Calculated properties

| Crystal | Symmetry | Functional | Result |
|---|---|---|---|
| monoclinic Si6CSn3Ge2 | C2 | HISS+SOC | cell volume 508.9 Å³; number of atoms in the cell 24 |
| trigonal K2ThSb2 | P-3m1 | HISS+SOC | cell volume V 190.6 Å³; number of formula units Z 1 |